Mg3Cd2ZnS6 (space group P3m1) / r2SCAN / lowest optical phonon at the zone centre (negative if imaginary) 31.54 cm⁻¹ / mean lattice thermal conductivity at 300 K 8.589 W/(m K) / lattice thermal conductivity across the c axis at 300 K 10.80 W/(m K) / mean lattice thermal conductivity at 300 K with a single isotope of each element 8.899 W/(m K)
ordered Ba1.5Sr0.5ZnS3 (space group Cm) / PET-OMat-S (machine-learned potential) / lowest optical phonon at the zone centre (negative if imaginary) -62.34 cm⁻¹
Ga8NP7 (space group P-4m2) / r2SCAN / lowest optical phonon at the zone centre (negative if imaginary) 98.70 cm⁻¹ / mean lattice thermal conductivity at 300 K 59.99 W/(m K) / lattice thermal conductivity across the c axis at 300 K 59.29 W/(m K) / lattice thermal conductivity along the c axis at 300 K 61.40 W/(m K) / mean lattice thermal conductivity at 300 K with a single isotope of each element 63.03 W/(m K)
Sc2YLi3S3Te3 (space group P31m), +1.6% biaxial strain in the (10-10) plane / HSE06 / lowest optical phonon at the zone centre (negative if imaginary) 68.46 cm⁻¹